Computed values

We ran r2SCAN meta-GGA on CuGaSi2O6 (R3) (at 10 GPa) and found that its average electron effective mass is 0.39 m_e.
When LiCdCl₃ (P2₁/m, #11) is calculated with r²SCAN+rVV10, the average electron effective mass is 0.46 m_e.
When maricite-type NaMnPO₄ is calculated with r²SCAN+U, the average electron effective mass is 0.50 m_e.
We ran r²SCAN+U on Cu₃Co(OH)₆Cl₂ (P2₁, #4) and found that its average electron effective mass is 16.00 m_e.
We ran r²SCAN+rVV10 on C₄H₁₀O₃S (P2₁/c, #14) and found that its average electron effective mass is 1.80 m_e.
We ran DFT (PBEsol) on ordered Al₀.₂₅Ga₀.₇₅P₀.₅As₀.₅ (R3m, #160) and found that its average electron effective mass is 0.11 m_e.
When Al6N5As (R3) (-1% biaxial strain in the (0001) plane) is calculated with r2SCAN meta-GGA, the average electron effective mass is 0.27 m_e.
We ran DFT (PBEsol) on MgCd3Zn2S6 (P3m1) (-1% biaxial strain in the (11-20) plane) and found that its average electron effective mass is 0.17 m_e.
When K₂ScSbTe₄ (P2/m, #10) is calculated with HLE17, the average electron effective mass is 0.35 m_e.
We ran r2SCAN meta-GGA on Zn₂TiO₄ (C2/m, #12) and found that its average electron effective mass is 2.00 m_e.
When LiGeBS₄ (I4̄, #82) is calculated with r2SCAN meta-GGA, the average electron effective mass is 1.30 m_e.
When GaAl2P2Sb (I-4m2) is calculated with vdW-DF3-opt2, the average electron effective mass is 0.34 m_e.